According to r2SCAN+U, Ruddlesden–Popper Ca$_{3}$Mn$_{2}$O$_{7}$ in Cmc2$_{1}$, No. 36 (600 K) has a median free path (heat carriers) of 16 nm, a median speed (heat carriers) of 4.3 km/s and a median lifetime (heat carriers) of 3.6 ps. At the r2SCAN+rVV10 level, Ca5SnTe6 in C2/m (at 300 K) shows a median free path (heat carriers) of 55 nm, a median speed (heat carriers) of 1.9 km/s and a median lifetime (heat carriers) of 25 ps. According to r2SCAN, yavapaiite-type BaGe(PO4)2 in C2/m (at 300 K) has a median free path (heat carriers) of 7.1 nm, a median speed (heat carriers) of 2.9 km/s and a median lifetime (heat carriers) of 2.7 ps. At the r2SCAN level, DyZnPO in R-3m (at 600 K) shows a median free path (heat carriers) of 26 nm, a median speed (heat carriers) of 2.6 km/s and a median lifetime (heat carriers) of 9.9 ps.